Calculated properties

With DFT-HSE06, we obtain for Dy-211 (CuDy2BaO5) (remark: in its own antiferromagnetic order; 4f moments left out) a total spin moment of 0.00 μB/formula unit.

With WC, we obtain for Fe3Mg2Ge (#166) (remark: other calculations of this phase find no net moment) a total spin moment of 5.71 μB/formula unit.

With DFT-PBE, we obtain for Fe2WGe (Fm-3m) a total spin moment of 1.89 μB/formula unit.

With RPBE, we obtain for L10 FeNi (#123) a total spin moment of 3.27 μB/formula unit.

With PBE+U, we obtain for CoFeF6 (P21/c) a total spin moment of 0.00 μB/formula unit.

With DFT-r2SCAN, we obtain for SnRb4O4 (#19) a total spin moment of 0.00 μB/formula unit.

Calculations on SnMnO4 (#60) with r2SCAN+rVV10 yield a total spin moment of 0.00 μB/formula unit.

With r2SCAN+rVV10, we obtain for AlIn2N3 (#44) a total spin moment of 0.00 μB/formula unit.

Calculations on RuTaK2O6 (#225) with MS2 (remark: not the ground state) yield a total spin moment of 2.56 μB/formula unit.

Calculations on MnPTe3 (#148) with r2SCAN+rVV10 yield a total spin moment of 0.00 μB/formula unit.

Calculations on BiRbSiO5 (#33) with DFT-r2SCAN yield a total spin moment of 0.00 μB/formula unit.

With r2SCAN+rVV10, we obtain for In2Rb2As2O (#12) a total spin moment of 0.00 μB/formula unit.

With DFT-r2SCAN, we obtain for CaBiZnO2(AsO4) (Pnma) a total spin moment of 0.00 μB/formula unit.

With DFT-r2SCAN, we obtain for CuS (copper(II) sulfide) (#8) a total spin moment of 0.00 μB/formula unit.

With DFT-r2SCAN, we obtain for CaLiN (#131) a total spin moment of 0.00 μB/formula unit.

With DFT (LDA), we obtain for NiCoFe6 (#123) (remark: another spin order may be lower) a total spin moment of 16.54 μB/formula unit.

Calculations on Co6TiSi6 (#191) with DFT-PBEsol yield a total spin moment of 0.49 μB/formula unit.

With r2SCAN+rVV10, we obtain for ZrRhCoTe6 (#11) (remark: the magnetic order is undecided) a total spin moment of 0.47 μB/formula unit.

Calculations on Ti4CuTe8 (#156) with DFT-r2SCAN (remark: the magnetic order is undecided) yield a total spin moment of 0.00 μB/formula unit.

Calculations on AlFeLa2O6 (#148) with r2SCAN+U yield a total spin moment of 0.00 μB/formula unit.

With r2SCAN+rVV10, we obtain for Sn2Pd10CsTe4 (#123) a total spin moment of 0.00 μB/formula unit.

With PBE+U, we obtain for Pb9Co2Gd (#191) (remark: another spin order may be lower) a total spin moment of 9.52 μB/formula unit.

With rev-vdW-DF2, we obtain for alpha-germanium telluride (#160) a total spin moment of 0.00 μB/formula unit.

Calculations on pyrochlore cadmium pyrotantalate with DFT-HSE06 yield a total spin moment of 0.00 μB/formula unit.

Calculations on Cu6Cr3RhMo4O24 (R-3) with DFT-r2SCAN yield a total spin moment of 3.00 μB/formula unit.

With r2SCAN+rVV10, we obtain for GaCuMg (#62) a total spin moment of 0.00 μB/formula unit.

Calculations on SnAl2MgN4 (#82) with r2SCANh yield a total spin moment of 0.00 μB/formula unit.

With DFT-HSE06, we obtain for HgVLu (#42) a total spin moment of 0.00 μB/formula unit.

With HSEsol, we obtain for Sn8LiRb4TeI3Br8Cl8 (#1) a total spin moment of 0.00 μB/formula unit.

Calculations on Y2HS2 (#129) with r2SCAN+rVV10 yield a total spin moment of 0.00 μB/formula unit.

With DFT-r2SCAN, we obtain for Mo3Zr3B2CN3 (#38) a total spin moment of 0.00 μB/formula unit.

With DFT-r2SCAN, we obtain for Ba3Np2PuO9 (C2/m) a total spin moment of 0.00 μB/formula unit.